DFT results

| Compound | Symmetry | System | Theory | Remark | Result |
|---|---|---|---|---|---|
| ZnAlPS | R3m | - | HSEsol | - | E_form -0.85 eV per atom |
| P-6m2 WC(10-11) on Fm-3m Li3Sb(110), fit 2 | - | - | r2SCAN+rVV10 | - | shortest film–substrate distance 2.25 Å; dipole potential step across the interface 0.265 eV |
| Fe3Nb3C | Fd-3m | - | PBEsol | the magnetic order is undecided | net magnetic moment μ 0.08 μB per atom |
| AlInO3 | P63/mmc | - | Boltzmann equation in the hybrid HSE06 | - | relative coherence contribution to the lattice thermal conductivity at room temperature (BTE, HSE06) 1.03 %; ratio of κL along the most conductive direction to that along the least conductive at room temperature (Boltzmann transport, HSE06) 1.17; LTC in the most thermally resistive direction at room temperature from the phonon Boltzmann equation at the HSE06 level 24.50 W/mK; average frequency-normalised phonon broadening at room temperature at the HSE06 level 1.1 %; HSE06-BTE ⟨κl⟩ at room temperature 27.36 W/mK |
| ordered InAs0.25P0.75 | Pm-3m | [110] axis strained uniaxially by -2% | GFN1-xTB (tight binding) | - | energy relative to the unstrained structure 1.406 meV per atom; tension-positive uniaxial stress -1.264 GPa |
| PrFrTe2 | R-3m | - | r2SCAN+rVV10 shifted to the HSE06 gap | 4f levels left out | calculated energy difference ΔE (absorption onset minus band gap) 0.69 eV; energy at which direct absorption first reaches 10 per micrometre 2.67 eV; direct absorption coefficient at 589 nm 0.00 per μm; theoretical maximum power conversion efficiency of a 0.5 μm thick solar cell from direct absorption 7.5 % |
| ZnNi2Ba2 | Immm | - | r2SCAN | - | ρλ figure of merit along the worst transport axis 34.2 ×10⁻¹⁶ Ω m² |
| Zn4TiSc3 | P4/mmm | - | r2SCAN | - | largest magnetic moment from the spin density integrated over an atomic sphere 0.83 μ_B |
| GaNi4Mn3 | I4/mmm | - | r2SCAN | - | nickel site moment 0.78 μ_B; gallium site moment -0.04 μ_B |
| SrTeSe2 | Pm | - | r2SCAN | - | refractive index with the optical electric field at polar angle 83° from the z-axis and azimuthal angle 180° from the x-axis 2.495; refractive index with the optical electric field at polar angle 7° from the z-axis and azimuthal angle 0° from the x-axis 3.534; refractive index for light polarized along the b axis 3.899 |
| V3SbO9 | Cc | - | r2SCAN | - | ΔE(VB1–VB2) 0.00 eV |
| Bi2O6Se | Ccce | electrons in the conduction band | HSE06 + SOC | - | maximum S²σ/τ at room temperature 3.4 ×10¹⁰ W/(m K² s); maximum S²σ/τ at 600 K 9.4 ×10¹⁰ W/(m K² s); maximum S²σ/τ at 900 K 16 ×10¹⁰ W/(m K² s) |
| Zn2Ba2Sb2O | P63/mmc | - | AMSET without the carriers' screening of phonons (r2SCAN's bands fitted to HSE06's, with spin-orbit coupling) | - | hole mobility at 600 K (AMSET) 66 cm2/V·s; AMSET power factor S²σ at optimal hole doping at 600 K 7.2 μW/(cm K²); thermoelectric power from AMSET for 10¹⁹ holes/cm³ at 600 K 230 μV/K; peak p-type ZT at 600 K with an assumed lattice thermal conductivity 0.27; μh (AMSET, 600 K, second-best axis) 91 cm2/V·s; intrinsic hole–polar-phonon scattering rate at 600 K 97.2 per ps |
| In4PtRuSr2 | Amm2 | - | r2SCAN | - | E_form -0.54 eV per atom |
| HfNiTe2 | Cmce | - | r2SCAN+rVV10 | - | EFG tensor eigenvalue Vzz for Ni -0.67 ×10²¹ V/m²; electric field gradient asymmetry η at the nickel nucleus 0.16; magnitude of e²qQ/h at the Ni site 2.61 MHz; frequency of the uppermost Ni NQR line 1.31 MHz; EFG tensor eigenvalue Vzz for Hf 20.8 ×10²¹ V/m²; electric field gradient asymmetry η at the hafnium nucleus 0.35 |
| SnNiSb2 | Immm | - | r2SCAN | - | bulk modulus B 79 GPa |